Calculated properties

Formula; Space group; System; Theory; Result
(1 0 0) LaHfTaO6 surface; Pna21; against: SiC; r²SCAN; "surface semilocal ionisation energy 6.74 eV; surface semilocal electron affinity 2.12 eV"
CsK2Na3Cl6; C2/m; -; r2SCAN+rVV10; "quadrupole coupling size (K) 2.16 MHz; highest NQR line (K) 1.10 MHz"